Computed values

Zr2FePtBi2 (space group I-42d)
functional: DFT (r2SCAN)
electron Fröhlich coupling constant: 0.218
E_b (electron polaron): 6.2 meV
polaronic electron mass: 0.32 m_e
averaged LO-phonon energy E_LO: 28 meV